{"formula": "monoclinic Zn3SeS2", "sg": "Cc", "xc": "r2SCAN", "energy above hull [meV/atom]": 6, "cohesive energy [eV/atom]": 3.07, "density [g/cm³]": 4.56}
{"formula": "KAmO2(CO3)", "sg": "P63/mmc", "xc": "r2SCAN", "energy above hull [meV/atom]": 20, "cohesive energy [eV/atom]": 5.29, "density [g/cm³]": 5.57, "formation energy with spin-orbit coupling [eV/atom]": -2.208}